DFT-PBE run on scandium indium nitride Sc5InN6 (space group #65) finished: cell volume V (Z = 2) = 283.2 Å³
rVV10 run on HfMoSe2Te2 (space group P-6m2) finished: unit-cell volume = 154.2 Å³, number of atoms in the cell = 6, volume per atom = 25.70 Å³
DFT (r2SCAN) run on Ag2AsSbSe4 (space group #10) finished: conventional cell volume (Z = 1) = 181.3 Å³
DFT (r2SCAN) run on Ca-Bi compound Ca2Bi3 (space group #12) finished: unit cell volume = 323.8 Å³, number of formula units Z = 2
DFT (r2SCAN) run on Pd-Cu-Al compound PdCu2Al3 (space group #123) finished: volume of the conventional unit cell = 80.11 Å³, number of formula units Z = 1
MACE-MPA-0 (machine-learned potential) run on Bi2Cu2O4SSeTi (space group #63) finished: unit cell volume = 679.5 Å³, number of atoms in the cell = 44
DFT-PBEsol run on La2YInN (space group P4/mmm) finished: unit cell volume (5 atoms) = 123.1 Å³, volume per atom = 24.62 Å³
DFT (r2SCAN) run on LiHf2PTe2 (space group P-3m1) finished: volume of the unit cell (6 atoms) = 133.1 Å³
DFT (r2SCAN) run on La-Ni compound La3Ni (space group #11) finished: unit-cell volume (8 atoms) = 248.3 Å³
PET-OMat-S (machine-learned potential) run on hafnium orthosilicate (HfSiO4) (space group #141) finished: unit cell volume = 263.3 Å³, number of atoms in the cell = 24, volume per atom = 10.97 Å³
DFT (r2SCAN) run on magnesium silicide MgSi (space group #11) finished: volume of the unit cell (Z = 6) = 226.9 Å³
HSE12s run on niobium molybdenum carbide NbMo2C (space group #63) finished: cell volume V = 207.8 Å³, number of formula units Z = 4
PET-OMAD-S (machine-learned potential) run on potassium yttrium sulfide KYS2 (space group #166) finished: volume of the conventional unit cell (hexagonal axes, Z = 3) = 300.0 Å³
DFT-PBEsol run on sodium scandium tungsten oxide NaScW2O8 (space group #82) finished: unit cell volume (24 atoms) = 275.8 Å³, volume per atom = 11.49 Å³
MACE-MPA-0 (machine-learned potential) run on Y-Ru-Ir compound Y5RuIr4 (space group #123) finished: cell volume V = 202.5 Å³, number of atoms in the cell = 10, volume per atom = 20.25 Å³
PBE+D3(BJ) run on 1T-titanium ditelluride (space group #164) finished: conventional cell volume (Z = 1) = 74.86 Å³, volume per atom = 24.95 Å³
DFT (r2SCAN) run on Ca-Ni-Zn compound CaNi3Zn2 (space group #191) finished: unit cell volume (6 atoms) = 87.24 Å³
rev-vdW-DF2 run on zirconium tin sulfide ZrSnS4 (space group #44) finished: conventional cell volume (12 atoms) = 281.3 Å³
PET-OMat-S (machine-learned potential) run on zirconium palladium arsenide ZrPd7As2 (space group #139) finished: conventional cell volume = 338.2 Å³, number of formula units Z = 2
vdW-DF3-opt2 run on GeN2OTi (space group #9) finished: cell volume V (20 atoms) = 308.7 Å³
DFT (r2SCAN) run on thorium iridium silicide ThIrSi (space group #109) finished: unit-cell volume (12 atoms) = 251.6 Å³
r2SCAN+rVV10 run on Sc-Mg-Hg compound Sc6Mg5Hg (space group #65) finished: unit-cell volume (24 atoms) = 541.7 Å³
DFT (r2SCAN) run on Ba3OsN3 (space group P63/m) finished: unit cell volume (14 atoms) = 325.4 Å³
DFT (r2SCAN) run on MnFe2Pd (space group I-4m2) finished: unit-cell volume = 107.2 Å³, number of atoms in the cell = 8